First-principles data

orthorhombic boron trisulfide (Imm2) by r2SCAN → unit cell volume (Z = 2) 142.6 Å³, volume per atom 14.26 Å³
tetragonal RuPb₂ (P4/mmm) by MACE-MPA-0 (machine-learned potential) → unit cell volume (3 atoms) 72.45 Å³
tetragonal Tb₂MgNi₂ (P4/mbm) by r2SCAN → unit cell volume (Z = 2) 200.3 Å³
rhombohedral PdPtH₆ (R3̄) by PBEsol → unit cell volume (hexagonal axes) 194.9 Å³, number of atoms in the cell 24, volume per atom 8.121 Å³
θ-tantalum(III) nitride (P6̄m2) by PET-OMAD-S (machine-learned potential) → unit cell volume (2 atoms) 21.26 Å³
CaMnRhAsP (Imm2) by r2SCAN+rVV10 → unit cell volume 162.1 Å³, number of atoms in the cell 10
tetragonal Sr₂CaAl₇ (P4̄m2) by PBEsol → unit cell volume 240.0 Å³, number of formula units Z 1
B20 ruthenium monosilicide by LDA → unit cell volume 102.2 Å³, number of formula units Z 4
tetragonal Pb₂AgCuS₂F₂ (P4̄m2) by AM05 → unit cell volume 141.1 Å³, number of atoms in the cell 8
monoclinic SnCuO₂ (Cm) by rVV10 → unit cell volume 247.0 Å³, number of atoms in the cell 16
orthorhombic Ti₃Nb₂C₂N₃ (Imm2) by PBEsol → unit cell volume 200.7 Å³, number of atoms in the cell 20
hexagonal Sr₂PdAl₃ (P6̄m2) by r2SCAN → unit cell volume 160.7 Å³, number of formula units Z 1
hexagonal Mn₃SnGe₂ (P6/mmm) by PBEsol → unit cell volume 92.46 Å³, number of formula units Z 1
rhombohedral NiCrF₆ (R3̄) by r2SCAN → unit cell volume (hexagonal axes) 273.6 Å³, number of formula units Z 3
monoclinic CsAgCdO₂ (C2/m) by CAM-B3LYP → unit cell volume (Z = 4) 426.3 Å³
hexagonal Sc₂Sn (P6₃/mmc) by WC → unit cell volume 131.8 Å³, number of formula units Z 2, volume per atom 21.96 Å³
Nb5Ir7 (Pmm2) by r2SCAN → unit cell volume 187.0 Å³, number of formula units Z 1
orthorhombic Pt₃PdCo₂Si₆ (Pmm2) by HISS → unit cell volume (12 atoms) 155.0 Å³, volume per atom 12.92 Å³
monoclinic Sr₅MgO₆ (C2/m) by MACE-MPA-0 (machine-learned potential) → unit cell volume 392.7 Å³, number of atoms in the cell 24
zinc-blende InAs (F-43m) by PBEsol → unit cell volume 224.7 Å³, number of atoms in the cell 8
MgZn2-type ScOs₂ by revTPSS → unit cell volume 195.8 Å³, number of atoms in the cell 12, volume per atom 16.32 Å³
Hf3Pt2NiSi3 (P3m1) by PBEsol → unit cell volume 157.1 Å³, number of formula units Z 1
orthorhombic V₅Co₆Si (Cmmm) by r2SCAN → unit cell volume 282.2 Å³, number of formula units Z 2
cubic Sn₂AuIn (Fm3̄m) by PBE → unit cell volume (16 atoms) 398.0 Å³